r²SCAN run on CsTa8Si2Te8 (space group C222) finished: magnetic moment = 0.00 μB per formula unit
HSE run on AgScO₂ (space group P6₃/mmc) finished: magnetic moment = 0.00 μB per formula unit